## PmB6 in Pm-3m
r2SCAN results
unit cell volume (Z = 1): 69.86 Å³
volume per atom: 9.980 Å³

## IrLu2O5 in C2/m
r2SCAN results
unit cell volume: 407.0 Å³
number of formula units Z: 4
volume per atom: 12.72 Å³

## NiNbSi in P4/nmm
SevenNet-0 (machine-learned potential) results
unit cell volume: 82.54 Å³
number of formula units Z: 2

## RuCrTi2N4 in P-6m2
r2SCAN-L results
unit cell volume: 75.49 Å³
number of formula units Z: 1

## TlSe3Cl in P2
r2SCAN+rVV10 results
unit cell volume: 302.6 Å³
number of formula units Z: 2

## double perovskite CoFeLa2O6 in R-3
SOGGA results
unit cell volume (hexagonal axes): 331.9 Å³
number of formula units Z: 3
volume per atom: 11.06 Å³

## ZnSnO2 in P4mm
PBE+D3(BJ) results
unit cell volume (Z = 1): 66.99 Å³

## GaPt2Mg3Li2 in P-4m2
r2SCAN results
unit cell volume: 124.4 Å³
number of atoms in the cell: 8

## SbAuNiSn in P3m1
WC results
unit cell volume: 78.87 Å³
number of formula units Z: 1

## CsGeI3 in R3m
r2SCAN results
unit cell volume (hexagonal axes, 15 atoms): 668.5 Å³

## NaIBr6 in R-3
r2SCAN results
unit cell volume (hexagonal axes, Z = 3): 798.4 Å³

## AlGaO3 in R3m
MACE-MPA-0 (machine-learned potential) results
unit cell volume (hexagonal axes, Z = 3): 166.0 Å³

## Cd3Au4Zr2 in P-3m1
HSE06 results
unit cell volume (Z = 1): 174.7 Å³

## WO3 in P4/nmm
PET-MAD-S 1.6 (machine-learned potential) results
unit cell volume (8 atoms): 111.1 Å³

## La2NiRuGe2 in P-4m2
r2SCAN results
unit cell volume (Z = 1): 129.2 Å³
volume per atom: 21.53 Å³

## SnAg2Se2S in Cmc2_1
r2SCAN+rVV10 results
unit cell volume: 624.7 Å³
number of formula units Z: 4

## ordered FrBr0.4I0.6 in C2/m
HSE06 results
unit cell volume (20 atoms): 1175 Å³

## KMoF4 in P4/mbm
r2SCAN results
unit cell volume (Z = 2): 200.9 Å³
volume per atom: 16.74 Å³

## PtSi in P4/nmm
OFR2 results
unit cell volume (4 atoms): 57.88 Å³

## MnNiCuO4 in Imma
r2SCAN+U results
unit cell volume: 282.2 Å³
number of atoms in the cell: 28
volume per atom: 10.08 Å³

## Ag2Se in P4/nmm
r2SCAN+rVV10 results
unit cell volume: 139.4 Å³
number of atoms in the cell: 6

## VMoO5F in P21
r2SCAN+U results
unit cell volume (32 atoms): 409.3 Å³
volume per atom: 12.79 Å³

## HgAlInS2Te2 in C2
r2SCAN results
unit cell volume (Z = 2): 416.8 Å³
volume per atom: 29.77 Å³

## β-Y2Si2O7 in C2/m
r2SCAN results
unit cell volume (Z = 2): 287.0 Å³

## Hf5N6 in R-3m
r2SCAN results
unit cell volume (hexagonal axes): 427.7 Å³
number of formula units Z: 3
volume per atom: 12.96 Å³

## ZnKSH in R-3m
r2SCAN results
unit cell volume (hexagonal axes): 469.1 Å³
number of formula units Z: 6

## Ni4ZnO5 in C2/m
r2SCAN results
unit cell volume: 183.2 Å³
number of atoms in the cell: 20

## K4SeTe in R-3m
PET-OMat-S (machine-learned potential) results
unit cell volume (hexagonal axes): 766.7 Å³
number of atoms in the cell: 18

## SnIrSe in P21
r2SCAN results
unit cell volume (Z = 4): 244.6 Å³

## ZrHfGeO6 in I4mm
r2SCAN results
unit cell volume (18 atoms): 185.3 Å³

## Mn2PCl in R3m
PET-OMat-S (machine-learned potential) results
remark: doubtful: it relaxed to a cell whose proportions differ from the given one's by over 8%
unit cell volume (hexagonal axes, 12 atoms): 202.3 Å³

## SrSnN2 in I-42d
PBEsol results
unit cell volume: 267.3 Å³
number of formula units Z: 4